NaLa2C3O9F [P-6m2, no. 187]; PBEsol; conventional cell volume: 192.1 Å³; number of atoms in the cell: 16; volume per atom: 12.01 Å³
MgTiZr2C [P4/mmm, no. 123]; r2SCAN; conventional cell volume (Z = 1): 90.08 Å³; volume per atom: 18.02 Å³
Mg2AgInS4 [Fmm2, no. 42]; r2SCAN; conventional cell volume (32 atoms): 753.0 Å³
CuHfTaTe5 [P21/c]; r2SCAN+rVV10; conventional cell volume: 921.6 Å³; number of formula units Z: 4
vacancy-ordered double perovskite Cs2GeCl6 [Fm-3m, no. 225]; LDA; conventional cell volume (36 atoms): 961.0 Å³
In3AlP2N2 [Cmm2, no. 35]; PET-OMAD-S (machine-learned potential); conventional cell volume: 297.0 Å³; number of atoms in the cell: 16
GaBNP [P3m1, no. 156]; PBEsol; conventional cell volume (4 atoms): 46.81 Å³; volume per atom: 11.70 Å³
TaBiO4 [Cmcm, no. 63]; rSCAN; conventional cell volume (Z = 4): 337.3 Å³
Cd6TeS3Se2 [Cm, no. 8]; Stillinger-Weber (force field); conventional cell volume (Z = 2): 652.1 Å³
V6SnSi [Pm-3, no. 200]; r2SCAN; conventional cell volume: 111.3 Å³; number of formula units Z: 1
PbCu32Hg15O64 [I-4, no. 82]; r2SCAN+U; conventional cell volume (Z = 2): 2477 Å³
2H-SiC [P63mc]; Tersoff (force field); conventional cell volume: 41.42 Å³; number of atoms in the cell: 4
A15 Nb3In; AM05; conventional cell volume (8 atoms): 145.0 Å³; volume per atom: 18.12 Å³
Ti2PtSiGe [I4/m, no. 87]; PBEsol; conventional cell volume: 598.2 Å³; number of atoms in the cell: 40
MnCo5Ga4 [P4/mmm, no. 123]; r2SCAN; conventional cell volume (10 atoms): 117.0 Å³
C15 GdFe2; r2SCAN+D4; conventional cell volume (Z = 8): 398.6 Å³; volume per atom: 16.61 Å³
VNbMo2 [P2/m, no. 10]; LDA; conventional cell volume: 59.40 Å³; number of atoms in the cell: 4
β-HgCrO4; r2SCAN; conventional cell volume: 360.2 Å³; number of atoms in the cell: 24
Ti7Hg3C6 [P-3m1, no. 164]; r2SCAN; conventional cell volume: 203.7 Å³; number of formula units Z: 1
CaNi4SiP2 [P4/mmm, no. 123]; PET-OMat-S (machine-learned potential); conventional cell volume: 108.6 Å³; number of formula units Z: 1
Ta2Nb3CN4 [P3m1, no. 156]; r2SCAN+D3(BJ); conventional cell volume (10 atoms): 108.3 Å³
IrRhCdPb [F-43m]; LDA; conventional cell volume (Z = 4): 269.5 Å³
Ba4Pd2TiO8 [Immm, no. 71]; HSE06; conventional cell volume (Z = 2): 463.2 Å³
K2Cu2Cd(CN)6 [C2/m]; PBEsol; conventional cell volume (34 atoms): 627.0 Å³
fcc Co; WC; conventional cell volume: 41.87 Å³; number of atoms in the cell: 4
Ni2Co3RuSi4 [Fmm2, no. 42]; PBEsol; conventional cell volume: 950.0 Å³; number of atoms in the cell: 80
Rb2Hg3O4 [Ibam]; r2SCAN; conventional cell volume (36 atoms): 699.5 Å³; volume per atom: 19.43 Å³
Mg2Cd2S3Te [R3m, no. 160]; MACE-MPA-0 (machine-learned potential); conventional cell volume (hexagonal axes, 24 atoms): 661.0 Å³; volume per atom: 27.54 Å³
BaTiP2O8 [P-3m1]; PBEsol; conventional cell volume: 167.7 Å³; number of formula units Z: 1
Pb4Sn2S4TeSe [Amm2, no. 38]; PBE; conventional cell volume: 710.9 Å³; number of formula units Z: 2; volume per atom: 29.62 Å³
niningerite (MgS); LAK; conventional cell volume (8 atoms): 141.0 Å³
Ni2CuIn4 [R-3m]; MACE-MPA-0 (machine-learned potential); conventional cell volume (hexagonal axes, Z = 3): 409.0 Å³